[r2SCAN with HSE06 band edges] rhombohedral O1 P1 Y1 Zn1 (space group R-3m), O_P (remark: further charges may be stable): zero phonon line (hole capture at charge -3) = 1.75 eV, relaxation energy (hole capture at charge -3) = 0.38 eV, mean phonon energy (hole capture at charge -3) = 29 meV, classical barrier to nonradiative capture (hole capture at charge -3) = 1.22 eV, emission peak if radiative (hole capture at charge -3) = 1.37 eV, emission width at 300 K (hole capture at charge -3) = 0.35 eV
[r2SCAN+rVV10 with HSE06 band edges] monoclinic As3 P1 Sn2 Zn2 (space group C2), V_P (remark: further charges may be stable): zero phonon line (hole capture at charge -1) = 0.57 eV, relaxation energy (hole capture at charge -1) = 0.13 eV, mean phonon energy (hole capture at charge -1) = 14 meV, lower bound on the Huang Rhys factor (hole capture at charge -1) = 9.4, classical barrier to nonradiative capture (hole capture at charge -1) = 0.35 eV, emission peak if radiative (hole capture at charge -1) = 0.43 eV
[r2SCAN with HSE06 band edges] tetragonal Cs3 H5 Zn1 (space group I4/mcm), Cu_i: zero phonon line (hole capture at charge 0) = 2.86 eV, relaxation energy (hole capture at charge 0) = 1.41 eV, mean phonon energy (hole capture at charge 0) = 60 meV, classical barrier to nonradiative capture (hole capture at charge 0) = 0.37 eV, emission peak if radiative (hole capture at charge 0) = 1.45 eV, emission width at 300 K (hole capture at charge 0) = 0.75 eV
[DD-RSH-CAM] orthorhombic SiSe2 (space group Ibam), B_Si: zero phonon line (electron capture at charge 0) = 2.31 eV, relaxation energy (electron capture at charge 0) = 0.14 eV, emission peak if radiative (electron capture at charge 0) = 2.18 eV, emission width at 300 K (electron capture at charge 0) = 0.20 eV
[r2SCAN with HSE06 band edges] cubic ZrOS, F_O (remark: further charges may be stable): zero phonon line (hole capture at charge 0) = 3.26 eV
[r2SCAN with HSE06 band edges] wurtzite BeO, O_i (remark: further charges may be stable): zero phonon line (hole capture at charge -2) = 5.62 eV, relaxation energy (hole capture at charge -2) = 3.11 eV, mean phonon energy (hole capture at charge -2) = 62 meV, lower bound on the Huang Rhys factor (hole capture at charge -2) = 50.3, classical barrier to nonradiative capture (hole capture at charge -2) = 0.51 eV, emission peak if radiative (hole capture at charge -2) = 2.51 eV
[r2SCAN with HSE06 band edges] monoclinic B1 Bi1 O3 (space group P21/c), Eu_Bi: zero phonon line (hole capture at charge -1) = 2.46 eV, emission peak if radiative (hole capture at charge -1) = 1.79 eV
[r2SCAN with HSE06 band edges] monoclinic O11 Se2 V2 (space group C2/c), Li_i: zero phonon line (hole capture at charge 0) = 2.90 eV, relaxation energy (hole capture at charge 0) = 0.53 eV, mean phonon energy (hole capture at charge 0) = 97 meV, lower bound on the Huang Rhys factor (hole capture at charge 0) = 5.5, classical barrier to nonradiative capture (hole capture at charge 0) = 2.65 eV, emission peak if radiative (hole capture at charge 0) = 2.37 eV
[r2SCAN+rVV10 with HSE06 band edges] orthorhombic Cu1 Rb2 Se4 Ta1 (space group Fddd), Cu_Ta: zero phonon line (hole capture at charge -2) = 2.12 eV, relaxation energy (hole capture at charge -2) = 0.29 eV, mean phonon energy (hole capture at charge -2) = 16 meV, lower bound on the Huang Rhys factor (hole capture at charge -2) = 18.1
[r2SCAN with HSE06 band edges] CaAl2O4-II, Ca_Al, site multiplicity 4, Wyckoff letter e, coordinates 0.3 0.1 0.89: zero phonon line (electron capture at charge 0) = 4.61 eV, mean phonon energy (electron capture at charge 0) = 60 meV, lower bound on the Huang Rhys factor (electron capture at charge 0) = 26.3, classical barrier to nonradiative capture (electron capture at charge 0) = 1.46 eV, emission peak if radiative (electron capture at charge 0) = 3.03 eV
[r2SCAN with HSE06 band edges] monoclinic Ba1 In2 O4 (space group P21/c), N_O, site multiplicity 4, Wyckoff letter e, coordinates 0.46 0.6 0.19: zero phonon line (hole capture at charge -1) = 1.60 eV, classical barrier to nonradiative capture (hole capture at charge -1) = 0.13 eV
[r2SCAN with HSE06 band edges] AgZnVO4 (space group I-4), F on O's site: zero phonon line (hole capture at charge 0) = 2.59 eV, relaxation energy (hole capture at charge 0) = 0.78 eV, mean phonon energy (hole capture at charge 0) = 78 meV, emission peak if radiative (hole capture at charge 0) = 1.80 eV, emission width at 300 K (hole capture at charge 0) = 0.61 eV
[r2SCAN with HSE06 band edges] trigonal Ca1 O6 Te1 Ti1 (space group P312), Ti_Te (remark: further charges may be stable): zero phonon line (electron capture at charge -1) = 2.36 eV, relaxation energy (electron capture at charge -1) = 1.19 eV, mean phonon energy (electron capture at charge -1) = 56 meV, lower bound on the Huang Rhys factor (electron capture at charge -1) = 21.1, classical barrier to nonradiative capture (electron capture at charge -1) = 0.29 eV, emission peak if radiative (electron capture at charge -1) = 1.17 eV
[r2SCAN with HSE06 band edges] monoclinic O2 Sc1 Se1 Y1 (space group P21/m), Mn_Sc: zero phonon line (electron capture at charge 0) = 2.08 eV, relaxation energy (electron capture at charge 0) = 1.53 eV, mean phonon energy (electron capture at charge 0) = 55 meV, lower bound on the Huang Rhys factor (electron capture at charge 0) = 27.7, classical barrier to nonradiative capture (electron capture at charge 0) = 0.05 eV
[r2SCAN with HSE06 band edges] Ge2ON2 (space group Cmc21), O vacancy: zero phonon line (electron capture at charge +2) = 3.02 eV, relaxation energy (electron capture at charge +2) = 2.08 eV, mean phonon energy (electron capture at charge +2) = 31 meV, lower bound on the Huang Rhys factor (electron capture at charge +2) = 68.0, classical barrier to nonradiative capture (electron capture at charge +2) = 0.11 eV, emission peak if radiative (electron capture at charge +2) = 0.94 eV
[r2SCAN with HSE06 band edges] wurtzite BeSe (space group P63mc), Ga_Be: zero phonon line (hole capture at charge 0) = 2.91 eV, mean phonon energy (hole capture at charge 0) = 32 meV, emission peak if radiative (hole capture at charge 0) = 2.36 eV
[r2SCAN with HSE06 band edges] beta-Li3TaO4, O_i: zero phonon line (hole capture at charge -2) = 3.73 eV, relaxation energy (hole capture at charge -2) = 2.18 eV, emission peak if radiative (hole capture at charge -2) = 1.55 eV, emission width at 300 K (hole capture at charge -2) = 0.87 eV
[r2SCAN with HSE06 band edges] wurtzite GaAs, substitutional vanadium impurity at the gallium site: zero phonon line (hole capture at charge -1) = 1.14 eV, relaxation energy (hole capture at charge -1) = 0.13 eV, mean phonon energy (hole capture at charge -1) = 19 meV, lower bound on the Huang Rhys factor (hole capture at charge -1) = 6.7, classical barrier to nonradiative capture (hole capture at charge -1) = 1.99 eV, emission peak if radiative (hole capture at charge -1) = 1.01 eV
[r2SCAN with HSE06 band edges] NaBH4 (space group P42/nmc), Ca on Na's site: zero phonon line (hole capture at charge 0) = 6.44 eV, relaxation energy (hole capture at charge 0) = 0.56 eV, mean phonon energy (hole capture at charge 0) = 110 meV, lower bound on the Huang Rhys factor (hole capture at charge 0) = 5.1, classical barrier to nonradiative capture (hole capture at charge 0) = 15.36 eV, emission peak if radiative (hole capture at charge 0) = 5.88 eV
[r2SCAN with HSE06 band edges] RuAl2 (space group Fddd), C on Al's site (remark: further charges may be stable): zero phonon line (hole capture at charge -2) = 0.37 eV, relaxation energy (hole capture at charge -2) = 0.12 eV, emission peak if radiative (hole capture at charge -2) = 0.25 eV, emission width at 300 K (hole capture at charge -2) = 0.19 eV
[r2SCAN with HSE06 band edges] RbDyO2 (space group R-3m), Zr on Dy's site (remark: further charges may be stable): zero phonon line (hole capture at charge 0) = 4.54 eV, relaxation energy (hole capture at charge 0) = 0.95 eV, mean phonon energy (hole capture at charge 0) = 59 meV, lower bound on the Huang Rhys factor (hole capture at charge 0) = 16.2, classical barrier to nonradiative capture (hole capture at charge 0) = 3.42 eV, emission peak if radiative (hole capture at charge 0) = 3.60 eV
[r2SCAN with HSE06 band edges] RbNbO3 (space group P4mm), N on O's site, site 2c at 0.5 0 0.6: zero phonon line (electron capture at charge 0) = 1.54 eV, relaxation energy (electron capture at charge 0) = 1.29 eV, mean phonon energy (electron capture at charge 0) = 61 meV, lower bound on the Huang Rhys factor (electron capture at charge 0) = 21.1, classical barrier to nonradiative capture (electron capture at charge 0) = 0.01 eV
[r2SCAN with HSE06 band edges] monoclinic Cu3 K1 Te2 (space group C2/m), Zn_Cu, lattice site 4i, frac. coords [0.09, 0, 0.41]: zero phonon line (hole capture at charge 0) = 0.73 eV, relaxation energy (hole capture at charge 0) = 0.23 eV, mean phonon energy (hole capture at charge 0) = 13 meV, lower bound on the Huang Rhys factor (hole capture at charge 0) = 17.7, classical barrier to nonradiative capture (hole capture at charge 0) = 0.26 eV, emission peak if radiative (hole capture at charge 0) = 0.50 eV
[r2SCAN with HSE06 band edges] Ru3Al2Si3 (space group No. 2), dysprosium on the ruthenium site, 2i position, fractional coordinates 0.04, 0.29, 0.42: zero phonon line (hole capture at charge -1) = 0.30 eV, relaxation energy (hole capture at charge -1) = 0.09 eV, emission peak if radiative (hole capture at charge -1) = 0.21 eV, emission width at 300 K (hole capture at charge -1) = 0.16 eV
[r2SCAN with HSE06 band edges] hexagonal Cu1 S7 Si1 Y3 (space group P63), V_Y (remark: further charges may be stable): zero phonon line (electron capture at charge -2) = 1.40 eV, relaxation energy (electron capture at charge -2) = 0.34 eV, mean phonon energy (electron capture at charge -2) = 24 meV, lower bound on the Huang Rhys factor (electron capture at charge -2) = 13.9, classical barrier to nonradiative capture (electron capture at charge -2) = 0.83 eV, emission peak if radiative (electron capture at charge -2) = 1.06 eV